When Ga2S3 (R-3c) is calculated with DFT (PBEsol), the volume of the unit cell (hexagonal axes, 30 atoms) is 538.6 Å³. When RbHoTe4 (P4/nbm) is calculated with r2SCAN+U, the unit cell volume is 428.0 Å³ and the number of formula units Z is 2. When La2GdGaO6 (Cmc21) is calculated with DFT (r2SCAN), the conventional cell volume (Z = 4) is 606.4 Å³. When tetragonal FeIn3 (P4_2/mnm) is calculated with DFT (PBEsol), the unit-cell volume (Z = 4) is 326.5 Å³. When tetragonal Hg2SiTe4 (I-42m) is calculated with MACE-MPA-0 (machine-learned potential), the conventional cell volume is 505.0 Å³ and the number of formula units Z is 2. We ran r2SCAN+rVV10 on orthorhombic Rb2SiSb2 (Ibam) and found that its unit-cell volume is 768.6 Å³, its number of formula units Z is 4 and its volume per atom is 38.43 Å³. We ran r2SCAN+rVV10 on face-centered cubic iridium and found that its unit cell volume is 56.89 Å³ and its number of atoms in the cell is 4. When monoclinic In7AlP7As (Pm) is calculated with PET-OMat-S (machine-learned potential), the cell volume is 416.5 Å³ and the number of formula units Z is 1. When hexagonal Nb2Mn3Pt (P6_3/mmc) is calculated with PET-OMat-S (machine-learned potential), the unit cell volume is 167.8 Å³ and the number of formula units Z is 2. When beta-Sb2Te3 (C2/m) is calculated with MACE-MPA-0+D3(BJ) (machine-learned potential), the conventional cell volume is 614.6 Å³, the number of atoms in the cell is 20 and the volume per atom is 30.73 Å³. When AgAlSnSe4 (Imma) is calculated with DFT (r2SCAN), the volume of the unit cell (28 atoms) is 674.4 Å³ and the volume per atom is 24.08 Å³. We ran DFT (PBEsol) on SnGe3O8 (C2/m) and found that its cell volume is 242.1 Å³ and its number of formula units Z is 2. We ran PBE+D3 on In2AsSb (P-4m2) and found that its cell volume (4 atoms) is 129.9 Å³. When Sc3RuCoGa4 (P-6) is calculated with optPBE-vdW, the volume of the conventional unit cell is 150.5 Å³, the number of formula units Z is 1 and the volume per atom is 16.72 Å³. When orthorhombic BaMg2Co (Cmcm) is calculated with DFT (PBEsol), the unit cell volume (Z = 4) is 389.7 Å³ and the volume per atom is 24.35 Å³. When Na6OTe2 (Fm-3m) is calculated with DFT (PBEsol), the conventional cell volume (Z = 4) is 880.5 Å³. We ran HISS on orthorhombic LaInSb2Te6 (Imm2) and found that its volume of the conventional unit cell (Z = 2) is 669.8 Å³. We ran revPBE+D3 on full-Heusler Ru2TiSn and found that its cell volume V (Z = 4) is 238.1 Å³ and its volume per atom is 14.88 Å³. We ran PET-MAD-S 1.6+D3(BJ) (machine-learned potential) on ZnCdSiF8 (Cm) and found that its unit-cell volume is 244.1 Å³, its number of formula units Z is 2 and its volume per atom is 11.10 Å³. We ran vdW-DF3-opt2 on NbP (Cmcm) and found that its unit cell volume (8 atoms) is 122.5 Å³. We ran DFT (r2SCAN) on orthorhombic MgZnAl (Amm2) and found that its volume of the conventional unit cell is 412.6 Å³ and its number of formula units Z is 8. When trigonal magnesium germanium nitride (P3m1) is calculated with DFT (PBEsol), the unit-cell volume is 48.12 Å³ and the number of formula units Z is 1. We ran r2SCAN+rVV10 on TbGaSn2O7 (P21/c) and found that its cell volume (Z = 4) is 578.2 Å³ and its volume per atom is 13.14 Å³. When tetragonal Sc2ZnGeN4 (I-4) is calculated with DFT (PBEsol), the unit cell volume is 203.5 Å³ and the number of atoms in the cell is 16.